Computed values

K2PbP4O12 [I-4] | DFT (r2SCAN) | average K Bader charge 0.90 e | average Pb Bader charge 1.58 e | average P Bader charge 3.85 e | average O Bader charge -1.57 e
NaB₃SeO₇ [P2₁/c, no. 14] | DFT (r2SCAN) | average Na Bader charge 0.91 e | average B Bader charge 2.43 e | average Se Bader charge 2.06 e | average O Bader charge -1.47 e
yttrium palladium germanide YPdGe [Imm2, no. 44] | DFT (r2SCAN) | average Y Bader charge 1.73 e | average Pd Bader charge -1.05 e | average Ge Bader charge -0.69 e
gold gallium silicide Au₈Ga₂Si [C2/m, no. 12] | DFT (r2SCAN) | average Au Bader charge -0.33 e | average Ga Bader charge 0.78 e | average Si Bader charge 1.10 e
niobium vanadium sulfide NbVS₄ [Pm, no. 6] | r²SCAN+rVV10 | average Nb Bader charge 1.81 e | average V Bader charge 1.48 e | average S Bader charge -0.82 e
barium zirconium selenide BaZrSe₃ [C222₁, no. 20] | r²SCAN+rVV10 | average Ba Bader charge 1.55 e | average Zr Bader charge 1.96 e | average Se Bader charge -1.17 e
C₁₄H₁₀N₂O₅ [P2₁, no. 4] | r²SCAN+rVV10 | average C Bader charge 0.27 e | average H Bader charge 0.19 e | average O Bader charge -0.94 e | average N Bader charge -0.48 e
intermetallic LaMgRuIn₃ [Pmma, no. 51] | DFT (r2SCAN) | average La Bader charge 1.28 e | average Mg Bader charge 1.52 e | average Ru Bader charge -1.47 e | average In Bader charge -0.44 e
Sc6RuP2 [P-62m] | DFT (r2SCAN) | average Sc Bader charge 1.35 e | average Ru Bader charge -3.63 e | average P Bader charge -2.23 e
Pb2TeO5 [C2/c] | DFT (r2SCAN) | average Pb Bader charge 1.43 e | average Te Bader charge 3.38 e | average O Bader charge -1.25 e
intermetallic Co₃Au₂Ga₈ [Cmmm, no. 65] | DFT (r2SCAN) | average Co Bader charge -0.44 e | average Au Bader charge -0.97 e | average Ga Bader charge 0.41 e
intermetallic SrZn₃Sn₃ [R3̄m, no. 166] | DFT (r2SCAN) | average Sr Bader charge 1.35 e | average Zn Bader charge -0.06 e | average Sn Bader charge -0.39 e
intermetallic Sr₃Ni₂Al₇ [R3̄m, no. 166] | DFT (r2SCAN) | average Sr Bader charge 1.23 e | average Ni Bader charge -2.40 e | average Al Bader charge 0.16 e
Sr3Pd2As3 [Cmcm] | r²SCAN+rVV10 | average Sr Bader charge 1.41 e | average Pd Bader charge -0.66 e | average As Bader charge -0.97 e
Au2SiBi [R-3m] | DFT (r2SCAN) | average Au Bader charge -0.71 e | average Si Bader charge 0.75 e | average Bi Bader charge 0.67 e
gold bismuth telluride AuBi₂Te [R3̄m, no. 166] | r²SCAN+rVV10 | average Au Bader charge -0.73 e | average Bi Bader charge 0.59 e | average Te Bader charge -0.44 e